{"formula": "K2NiBr5", "sg": "P4/mmm", "xc": "r2SCAN+U+rVV10", "cell volume V [Å³]": 247.0, "number of formula units Z": 1}
{"formula": "AgBiSCl2", "sg": "Cmcm", "xc": "r2SCAN+D3(BJ)", "unit cell volume (20 atoms) [Å³]": 473.6}
{"formula": "Na5Cr3F14", "sg": "P21/c", "xc": "r2SCAN+U", "cell volume V (Z = 2) [Å³]": 541.2, "volume per atom [Å³]": 12.30}
{"formula": "TmCuAl", "sg": "P-62m", "xc": "r2SCAN meta-GGA", "cell volume V (Z = 3) [Å³]": 163.4, "volume per atom [Å³]": 18.16}
{"formula": "beta-ZrNCl", "xc": "r2SCAN+D4", "cell volume (hexagonal axes) [Å³]": 315.2, "number of atoms in the cell": 18, "volume per atom [Å³]": 17.51}
{"formula": "CdGe2", "sg": "R-3m", "xc": "MACE-MPA-0 (machine-learned potential)", "unit cell volume (hexagonal axes) [Å³]": 206.5, "number of formula units Z": 3}
{"formula": "LaLuSc2O6", "sg": "R3", "xc": "DFT (PBEsol)", "cell volume V (hexagonal axes) [Å³]": 423.5, "number of atoms in the cell": 30}
{"formula": "Ba2CeZnSe5", "sg": "Cmc21", "xc": "r2SCAN+rVV10", "unit cell volume (36 atoms) [Å³]": 1048, "volume per atom [Å³]": 29.11}
{"formula": "K5NbO5", "sg": "C2/c", "xc": "r2SCAN meta-GGA", "unit cell volume [Å³]": 814.9, "number of atoms in the cell": 44}
{"formula": "C6H4ClBi3", "sg": "P-1", "xc": "PET-MAD-S 1.6+D3(BJ) (machine-learned potential)", "conventional cell volume (Z = 2) [Å³]": 482.9, "volume per atom [Å³]": 17.25}
{"formula": "HfZr9Zn2", "sg": "P4/mmm", "xc": "r2SCAN meta-GGA", "cell volume V [Å³]": 257.2, "number of formula units Z": 1}
{"formula": "KO4Cl", "sg": "I-42m", "xc": "OFR2", "volume of the unit cell [Å³]": 197.0, "number of atoms in the cell": 12, "volume per atom [Å³]": 16.42}